{"formula": "Ag₂BaSb₂", "sg": "P4/nmm", "xc": "r2SCAN+rVV10", "unscreened plasma frequency [eV]": 4.20, "rms band velocity at the Fermi level [×10⁵ m/s]": 7.37, "ρ_0λ product [×10⁻¹⁶ Ω m²]": 22.2, "smallest principal plasma frequency [eV]": 2.06, "highest plasma frequency ω_p in any direction [eV]": 4.93, "ρ_0λ along the best axis [×10⁻¹⁶ Ω m²]": 16.7}
{"formula": "Y2Rh2Sn3", "sg": "C2/m", "xc": "r2SCAN", "small-sphere absorption in water over the 400–700 nm range [μm²/μm³]": 17, "small-sphere absorption in water over the 700–1350 nm range [μm²/μm³]": 5.7}